DFT results

1. AlCTa$_{2}$ MAX phase: vdW-DF-cx density of states N(E) averaged over approximately E$_{F}$ ± 0.4 eV 0.315 states/eV per atom
2. MgPt$_{6}$Ta (space group No. 65): vdW-DF2 density of states N(E) averaged over approximately E$_{F}$ ± 0.4 eV 0.919 states/eV per atom, frequency of the highest optical mode at Γ in the computed cell 214.9 cm^-1, formation energy referenced to the I4/mmm phases of TaPt$_{3}$ and MgPt$_{3}$ -2.745 meV/atom